Computed values

Crystal & Space group & Method & Remark & Result \\
\hline
CsHfBr3 & P63/mmc & DFT-PBEsol & - & unit cell volume (10 atoms) 313.4 Å³ \\
TaNbSi$_2$C$_4$ & P3m1, trigonal & DFT (r2SCAN) & - & unit-cell volume 98.48 Å³; number of atoms in the cell 8; volume per atom 12.31 Å³ \\
VTaB$_4$ & Immm, orthorhombic & HISS & - & unit cell volume 99.85 Å³; number of atoms in the cell 12 \\
Bi$_4$GeSe$_7$ & P-3m1, trigonal & r²SCAN+rVV10 & - & unit cell volume (Z = 1) 335.4 Å³ \\
V$_2$Ba$_2$O$_5$ & P4/mmm, tetragonal & r²SCAN+U & - & volume of the unit cell (Z = 1) 128.9 Å³ \\
La$_2$I & P-3m1, trigonal & DFT-PBEsol & - & unit cell volume 104.9 Å³; number of formula units Z 1 \\
Cu$_2$Ag & P-3m1, trigonal & SG4 & - & conventional cell volume (Z = 1) 40.02 Å³ \\
ZrTiMoO6 & Pc & r²SCAN+U & - & unit cell volume (Z = 2) 209.5 Å³ \\
elpasolite caesium sodium bismuth chloride & - & r²SCAN+rVV10 & - & unit cell volume (Z = 4) 1248 Å³ \\
InGeTe$_3$ & P-31m, trigonal & r²SCAN+rVV10 & - & volume of the conventional unit cell (Z = 2) 319.0 Å³ \\
LiNi5Sn3 & P63/mcm & DFT (r2SCAN) & - & volume of the conventional unit cell 252.4 Å³; number of atoms in the cell 18 \\
PbIrPAs & P3m1 & WC & - & unit-cell volume (4 atoms) 94.95 Å³ \\
antifluorite rubidium(I) oxide & Fm-3m, cubic & SCAN & - & volume of the unit cell (12 atoms) 305.4 Å³; volume per atom 25.45 Å³ \\
Ni$_2$PdFeB$_2$ & Fmm2, orthorhombic & DFT-PBEsol & not the ground state & volume of the conventional unit cell 224.9 Å³; number of atoms in the cell 24 \\
AlIn$_4$N$_3$As$_2$ & Cm, monoclinic & DFT (r2SCAN) & - & conventional cell volume (Z = 2) 370.0 Å³ \\
MgZnO2 & R3m & MACE-MPA-0+D3(BJ) (machine-learned potential) & - & conventional cell volume (hexagonal axes) 289.0 Å³; number of atoms in the cell 24 \\
AuMoZr$_2$ & P4/mmm, tetragonal & MACE-MPA-0 (machine-learned potential) & - & conventional cell volume 76.89 Å³; number of formula units Z 1 \\
Sr2In6Ge & P-3m1 & MS-PBEl & - & unit-cell volume 251.6 Å³; number of formula units Z 1 \\
Ga$_2$MgSiAs$_4$ & I-42m, tetragonal & DFT-PBEsol & - & cell volume 369.5 Å³; number of atoms in the cell 16 \\
trifluoroamine oxide & Cc, monoclinic & r²SCAN+rVV10 & - & cell volume (Z = 4) 246.6 Å³ \\
thortveitite-type cadmium pyrovanadate & - & DFT-PBE & - & conventional cell volume 322.0 Å³; number of atoms in the cell 22 \\
SnGeSTe & Pmn21 & rVV10 & - & cell volume V (8 atoms) 225.3 Å³ \\
Zn$_2$Rh$_4$Sr$_3$ & C2/m, monoclinic & DFT (r2SCAN) & - & volume of the conventional unit cell (Z = 2) 399.9 Å³ \\
Hg$_3$PbTe$_4$ & I-42m, tetragonal & SCAN+rVV10 & - & unit-cell volume (Z = 2) 589.8 Å³ \\
In$_3$Li & Pm-3m, cubic & DFT-PBEsol & - & unit cell volume (4 atoms) 90.43 Å³; volume per atom 22.61 Å³ \\
Hf2Nb2C3 & R-3m & DFT (r2SCAN) & - & unit-cell volume (hexagonal axes, Z = 3) 277.2 Å³ \\
WCrO$_6$ & P2$_1$/c, monoclinic & r²SCAN+rVV10 & - & conventional cell volume (32 atoms) 423.0 Å³ \\
Co$_2$Ru$_3$Ta & P-6m2, hexagonal & DFT-PBEsol & - & conventional cell volume (6 atoms) 78.86 Å³ \\
Al$_3$As$_2$Sb & P31m, trigonal & PET-OMat-S (machine-learned potential) & - & unit-cell volume (Z = 2) 307.6 Å³ \\
AlCu$_3$Mn$_4$ & Immm, orthorhombic & DFT-PBEsol & - & unit cell volume 179.8 Å³; number of formula units Z 2 \\
NbTi$_2$ZrN$_4$ & P2/m, monoclinic & DFT-PBEsol & - & volume of the conventional unit cell (Z = 1) 81.80 Å³ \\
gamma-TiAl & P4/mmm & LAK & - & conventional cell volume (Z = 1) 32.81 Å³ \\